Simulation summary

Q: What does r2SCAN give for cubic CsHgCl3 (Pm-3m)?
A: The cell volume V is 151.0 Å³ and the number of formula units Z is 1.

Q: What does PBEsol give for AuNiB (Pmn21)?
A: The unit cell volume (Z = 2) is 69.96 Å³.

Task: estimate the PET-OMat-S (machine-learned potential) result for Rb2AgBr7 (I4/mmm).
Answer: cell volume 766.3 Å³ and number of atoms in the cell 20

Task: estimate the r2SCAN result for rocksalt tin selenide.
Answer: unit cell volume (Z = 4) 216.4 Å³

Q: What does r2SCAN give for CdAsP (C2)?
A: The unit cell volume is 257.5 Å³, the number of atoms in the cell is 12 and the volume per atom is 21.46 Å³.

Q: What does BEEF-vdW give for yttrium scandium oxide (Y3ScO) (Pm-3m)?
A: The volume of the unit cell is 116.2 Å³ and the number of atoms in the cell is 5.

Q: What does WC give for lithium titanium tin oxide (Li4TiSnO6) (C2/m)?
A: The unit cell volume is 240.8 Å³ and the number of formula units Z is 2.

Task: estimate the r²SCAN+D3(BJ)-ATM result for cadmium cyanamide (R-3m).
Answer: volume of the unit cell (hexagonal axes, Z = 3) 157.2 Å³ and volume per atom 13.10 Å³

Task: estimate the PBEsol result for Ir3Ag (Cmmm).
Answer: volume of the conventional unit cell (8 atoms) 116.6 Å³

Task: estimate the MS0 result for potassium thallium indium fluoride (KTl2InF4) (Pm).
Answer: conventional cell volume 169.6 Å³, number of formula units Z 1 and volume per atom 21.20 Å³

Q: What does SevenNet-0 (machine-learned potential) give for W2TaN3 (Immm)?
A: The cell volume V (12 atoms) is 125.5 Å³.

Q: What does r2SCAN give for BiGaO3 (P4mm)?
A: The cell volume (5 atoms) is 64.10 Å³ and the volume per atom is 12.82 Å³.

Task: estimate the r²SCAN+rVV10 result for KCaAsO4·8H2O (Amm2).
Answer: volume of the conventional unit cell (62 atoms) 575.4 Å³ and volume per atom 9.280 Å³

Q: What does rev-vdW-DF2 give for orthorhombic GeS (Pnma)?
A: The volume of the conventional unit cell (Z = 4) is 166.1 Å³.

Task: estimate the PBE result for lanthanum ruthenium boride (LaRuB2) (Pnma).
Answer: unit cell volume 219.5 Å³ and number of atoms in the cell 16

Q: What does PBE+D3(BJ) give for Zr2SSe3 (P3m1)?
A: The conventional cell volume is 142.2 Å³ and the number of atoms in the cell is 6.

Q: What does PBE give for RbAlSiO4 (P63)?
A: The unit cell volume is 219.2 Å³ and the number of formula units Z is 2.

Task: estimate the RPBE result for fluorite-type AuGa2.
Answer: unit-cell volume (Z = 4) 247.6 Å³ and volume per atom 20.63 Å³

Task: estimate the PBE result for cobalt (Fm-3m).
Answer: unit cell volume 43.74 Å³, number of atoms in the cell 4 and volume per atom 10.94 Å³

Q: What does r²SCAN+rVV10 give for cesium molybdenum sulfide (CsMo3S6) (P-62m)?
A: The cell volume is 238.9 Å³, the number of atoms in the cell is 10 and the volume per atom is 23.89 Å³.

Q: What does HSE12 give for Ta2Co3Cu (R-3m)?
A: The unit cell volume (hexagonal axes, 18 atoms) is 226.8 Å³.

Task: estimate the MACE-MPA-0 (machine-learned potential) result for the Pt-Cu-Ag-Zn compound Pt6CuAgZn (Fmm2).
Answer: volume of the unit cell 547.9 Å³ and number of formula units Z 4

Task: estimate the BEEF-vdW result for the Au-Cu-Hg compound AuCu2Hg (I-4m2).
Answer: cell volume V (Z = 2) 132.7 Å³ and volume per atom 16.58 Å³

Q: What does AM05 give for PbZn3Se2Te2 (Pm)?
A: The unit-cell volume is 228.6 Å³ and the number of atoms in the cell is 8.